{"compound": "orthorhombic InGaAlSb3", "space_group": "Imm2, #44", "system": "vacancy on the indium sublattice", "method": "r2SCAN+rVV10 with HSE06 band edges", "remark": "further charges may be stable", "number of singly occupied orbitals in the +1 charge state": 0.00, "number of singly occupied orbitals in the -2 charge state": 1, "number of singly occupied orbitals in the -3 charge state": 0.00}
{"compound": "pyrochlore Sc2Si2O7", "space_group": "Fd-3m, #227", "system": "fluorine substituting for oxygen, 48f site at (0.43, 0.12, 0.12)", "method": "r2SCAN with HSE06 band edges", "remark": "further charges may be stable", "number of singly occupied orbitals in the +1 charge state": 0.00, "number of singly occupied orbitals in the 0 charge state": 1}
{"compound": "spinel ZnGa2O4", "system": "magnesium substituting for gallium", "method": "r2SCAN with HSE06 band edges", "remark": "further charges may be stable", "number of singly occupied orbitals in the 0 charge state": 1, "number of singly occupied orbitals in the -1 charge state": 0.00}
{"compound": "La2O2(O2)", "space_group": "C2/m", "system": "C on O's site, site 4i at 0.43 0 0.57", "method": "r2SCAN with HSE06 band edges", "number of singly occupied orbitals in the +2 charge state": 0.00, "number of singly occupied orbitals in the +1 charge state": 1, "number of singly occupied orbitals in the 0 charge state": 2, "number of singly occupied orbitals in the -1 charge state": 1, "number of singly occupied orbitals in the -2 charge state": 0.00}
{"compound": "monoclinic CuZnGaSe3", "space_group": "Cm, #8", "system": "chromium substituting for zinc", "method": "r2SCAN with HSE06 band edges", "number of singly occupied orbitals in the +1 charge state": 3, "number of singly occupied orbitals in the 0 charge state": 4, "number of singly occupied orbitals in the -1 charge state": 5}
{"compound": "rhombohedral Ba2CaC6O6N6", "space_group": "R-3, #148", "system": "potassium substituting for barium", "method": "r2SCAN with HSE06 band edges", "remark": "further charges may be stable", "number of singly occupied orbitals in the 0 charge state": 1, "number of singly occupied orbitals in the -1 charge state": 0.00}
{"compound": "orthorhombic NaCuZrS3", "space_group": "Cmcm, #63", "system": "zirconium antisite on the copper site", "method": "r2SCAN with HSE06 band edges", "number of singly occupied orbitals in the +3 charge state": 0.00, "number of singly occupied orbitals in the +2 charge state": 1, "number of singly occupied orbitals in the +1 charge state": 0.00}
{"compound": "CaAs", "space_group": "P-62m", "system": "As vacancy, site 4h at 1/3 2/3 0.22", "method": "r2SCAN+rVV10 with HSE06 band edges", "number of singly occupied orbitals in the +1 charge state": 0.00, "number of singly occupied orbitals in the 0 charge state": 1}